{"compound": "monoclinic HfO2", "system": "substitutional yttrium on the hafnium site complexed with substitutional sulfur on the oxygen site (YHf–SO)", "method": "HSE06", "remark": "S_O–Y_Hf(+7) may not be converged; S_O(+8) may not be converged; a level of S_O–Y_Hf may be missing", "complex binding energy for S_{O}^+8 + Y_{Hf}^-1 → (S_{O}–Y_{Hf})^+7 (positive means attraction) [eV]": 1.77}
{"compound": "Ti2Ni4Zn3", "space_group": "No. 12", "method": "r²SCAN", "electric field gradient Vzz at Ti [×10²¹ V/m²]": 2.15, "EFG asymmetry parameter η at the Ti site": 0.55, "absolute value of the nuclear quadrupole coupling constant of titanium [MHz]": 12.8, "max. NQR freq. (Ti) [MHz]": 2.66}
{"compound": "Fe2O2(TeO3)", "space_group": "P21/c", "method": "HSE06", "MFP below which phonons contribute 50% of κ_lat at room temperature (HSE06, BTE) [nm]": 53.2, "relative weight of the four-phonon channel in the scattering of phonons that carry heat, from HSE06-based Boltzmann transport at room temperature [%]": 4.5}
{"compound": "AgMg2InSe4", "space_group": "No. 8", "method": "r²SCAN+rVV10 and r²SCAN", "largest longitudinal component of the piezoelectric stress tensor in any direction [C/m²]": 0.60, "largest longitudinal piezoelectric charge coefficient [pC/N]": 12.8, "maximum piezoelectric strain constant in shear [pC/N]": 18.1, "hydrostatic charge coefficient dh (absolute value) [pC/N]": 3.4, "piezoelectric voltage constant g33 maximized over crystal orientation [mV m/N]": 135, "maximum piezoelectric coupling k² for the thickness mode [%]": 5.2}
{"compound": "beta-SnSe", "space_group": "No. 63", "method": "r²SCAN+SOC", "remark": "The undoped crystal's own electrons and holes change the coefficient by 10 μV/K or more up to 10¹⁸ per cm³ at 600 K and up to 10¹⁹ at 900 K, and the second set's often at heavier doping and lower temperature too. Those values hang on the gap, and on giving electrons and holes the same relaxation time. r2SCAN usually makes a gap too narrow. HSE06 gives these bands a gap of 0.45 eV", "ratio of electrical conductivity to relaxation time at room temperature without doping [×10¹⁸ per Ω m s]": 0.0073, "ratio of electrical conductivity to relaxation time at 600 K without doping [×10¹⁸ per Ω m s]": 0.34, "ratio of electrical conductivity to relaxation time at 900 K without doping [×10¹⁸ per Ω m s]": 1.7}
{"compound": "R-3c AlF3(10-14) on I41/amd ScVO4(101)", "method": "r²SCAN+rVV10", "work of separation [J/m^2]": 1.00, "minimum distance across the interface d_min [Å]": 1.81, "interface dipole barrier [eV]": 2.94}
{"compound": "ZnCo2O4", "space_group": "Fd-3m", "method": "PBE0", "remark": "without LO-TO splitting", "maximum zone-center phonon frequency (no LO-TO splitting) [cm^-1]": 751, "measured": "ZnCo2O4 (spinel, Fd-3m): highest zone-centre phonon 686.31 cm⁻¹ (A1g, highest Raman mode, cation-disordered electrodeposited film, Raman spectroscopy)"}
{"compound": "HoSeF", "space_group": "Pnma", "system": "at 300 K", "method": "r²SCAN", "median heat-carrier MFP [nm]": 26, "v_median of heat-carrying phonons [km s⁻¹]": 2.0, "median lifetime of heat-carrying phonons [ps]": 12}
{"compound": "Tl3VO4", "space_group": "No. 44", "system": "conduction electrons", "method": "r²SCAN+SOC", "S (300 K, doping 1e+18 cm⁻³) [uV/K]": -672, "S (300 K, doping 1e+19 cm⁻³) [uV/K]": -475, "S (300 K, doping 1e+20 cm⁻³) [uV/K]": -285, "S (300 K, doping 1e+21 cm⁻³) [uV/K]": -116}
{"compound": "Ba2Fe2OS2F2", "space_group": "I4/mmm", "method": "r²SCAN", "average second-order on-site IFC of Ba atoms [N/m]": 107, "average second-order on-site IFC of Fe atoms [N/m]": 89, "average second-order on-site IFC of O atoms [N/m]": 119, "average second-order on-site IFC of S atoms [N/m]": 86, "average second-order on-site IFC of F atoms [N/m]": 69}
{"compound": "Ni2(TeO3)Cl2", "space_group": "No. 11", "method": "r²SCAN+U+rVV10", "volume per atom [Å³ per atom]": 16.1}
{"compound": "Cu2NiTaO6", "space_group": "P1", "method": "r²SCAN+U", "Ni local moment [μB]": 1.65}